First-principles data

## NaLa4Se5 in I4/m
r²SCAN+rVV10 results
width of the hyperbolic frequency range: 0.00 eV
average interband dielectric loss factor ε″ over the 800–2500 nm band: 8.2

## BaNi₂Ir in R3m, #160
r2SCAN results
width of the hyperbolic frequency range: 0.00 eV
average interband dielectric loss factor ε″ over the 800–2500 nm band: 43

## Mg₅InSn₄ in P4/mmm, #123
r2SCAN results
width of the hyperbolic frequency range: 0.00 eV
average interband dielectric loss factor ε″ over the 800–2500 nm band: 12

## BaAuIn2Al in I4mm
r2SCAN results
width of the hyperbolic frequency range: 0.00 eV
average interband dielectric loss factor ε″ over the 800–2500 nm band: 26

## Zr2NiRh in P21/m
r2SCAN results
width of the hyperbolic frequency range: 0.00 eV
average interband dielectric loss factor ε″ over the 800–2500 nm band: 37

## La₂RhPd₃Sn₄ in P4̄m2, #115
r2SCAN results
width of the hyperbolic frequency range: 0.00 eV
average interband dielectric loss factor ε″ over the 800–2500 nm band: 30

## La₃Pt₄Ga₂ in C2/m, #12
r2SCAN results
width of the hyperbolic frequency range: 0.00 eV
average interband dielectric loss factor ε″ over the 800–2500 nm band: 39

## LaPdCuAu in R3m, #160
r2SCAN results
width of the hyperbolic frequency range: 0.00 eV
average interband dielectric loss factor ε″ over the 800–2500 nm band: 38

## AgZn₆Al₂ in C2/m, #12
r2SCAN results
width of the hyperbolic frequency range: 0.00 eV
average interband dielectric loss factor ε″ over the 800–2500 nm band: 18

## Sc₅Rh₆Zn in Immm, #71
r2SCAN results
width of the hyperbolic frequency range: 0.00 eV
average interband dielectric loss factor ε″ over the 800–2500 nm band: 44

## Sr₃CaZn₄ in P4/mmm, #123
r2SCAN results
width of the hyperbolic frequency range: 0.00 eV
average interband dielectric loss factor ε″ over the 800–2500 nm band: 24

## BaPt2Cu in R-3m
r2SCAN results
width of the hyperbolic frequency range: 0.78 eV
average interband dielectric loss factor ε″ over the 800–2500 nm band: 13

## Sr₂Ir₃ZnGe₄ in P4̄m2, #115
r2SCAN results
width of the hyperbolic frequency range: 0.00 eV
average interband dielectric loss factor ε″ over the 800–2500 nm band: 44

## Y₂AgAu₄Al₃ in P4̄m2, #115
r2SCAN results
width of the hyperbolic frequency range: 0.00 eV
average interband dielectric loss factor ε″ over the 800–2500 nm band: 37

## AgAu₃Zn₈ in Fmmm, #69
r2SCAN results
width of the hyperbolic frequency range: 0.00 eV
average interband dielectric loss factor ε″ over the 800–2500 nm band: 30

## Pr₂Ni₂Cd in P4/mbm, #127
r2SCAN results
width of the hyperbolic frequency range: 0.00 eV
average interband dielectric loss factor ε″ over the 800–2500 nm band: 48

## KAu₄In₆ in P6̄m2, #187
r2SCAN results
width of the hyperbolic frequency range: 0.00 eV
average interband dielectric loss factor ε″ over the 800–2500 nm band: 73

## Zr₆CuAg in I4/mmm, #139
r2SCAN results
width of the hyperbolic frequency range: 0.00 eV
average interband dielectric loss factor ε″ over the 800–2500 nm band: 51

## CaMg₄Rh₂ in P4₂/mnm, #136
r2SCAN results
width of the hyperbolic frequency range: 0.00 eV
average interband dielectric loss factor ε″ over the 800–2500 nm band: 33

## Dy4Ni13C4 in Cmmm
r2SCAN results
width of the hyperbolic frequency range: 0.00 eV
average interband dielectric loss factor ε″ over the 800–2500 nm band: 38

## MgIn₈Sn₂ in P4/mmm, #123
r2SCAN results
width of the hyperbolic frequency range: 0.00 eV
average interband dielectric loss factor ε″ over the 800–2500 nm band: 100

## SrAg₃Al in Cmcm, #63
r2SCAN results
width of the hyperbolic frequency range: 0.00 eV
average interband dielectric loss factor ε″ over the 800–2500 nm band: 47

## Mg₃IrPt₂ in Cmmm, #65
r2SCAN results
width of the hyperbolic frequency range: 0.00 eV
average interband dielectric loss factor ε″ over the 800–2500 nm band: 41

## Ag4AuZn8 in Pmm2
r2SCAN results
width of the hyperbolic frequency range: 0.00 eV
average interband dielectric loss factor ε″ over the 800–2500 nm band: 53

## Y₅Pd₄Al in P4/mmm, #123
r2SCAN results
width of the hyperbolic frequency range: 0.00 eV
average interband dielectric loss factor ε″ over the 800–2500 nm band: 28

## SrPd₂In in Pmma, #51
r2SCAN results
width of the hyperbolic frequency range: 0.00 eV
average interband dielectric loss factor ε″ over the 800–2500 nm band: 29

## SrCaPdCu in Amm2, #38
r2SCAN results
width of the hyperbolic frequency range: 0.00 eV
average interband dielectric loss factor ε″ over the 800–2500 nm band: 20

## Sr₂Pd₉Al₁₆ in Immm, #71
r2SCAN results
width of the hyperbolic frequency range: 0.00 eV
average interband dielectric loss factor ε″ over the 800–2500 nm band: 41

## LaYPt₄Sn₂ in P6̄m2, #187
r2SCAN results
width of the hyperbolic frequency range: 0.00 eV
average interband dielectric loss factor ε″ over the 800–2500 nm band: 30

## YTiGa in P4/nmm, #129
r2SCAN results
width of the hyperbolic frequency range: 0.00 eV
average interband dielectric loss factor ε″ over the 800–2500 nm band: 23

## TaSeS in P-3m1
r²SCAN+rVV10 results
width of the hyperbolic frequency range: 0.23 eV
average interband dielectric loss factor ε″ over the 800–2500 nm band: 2.1

## AgSb2Te3 in Immm
r²SCAN+rVV10 results
width of the hyperbolic frequency range: 0.28 eV
average interband dielectric loss factor ε″ over the 800–2500 nm band: 45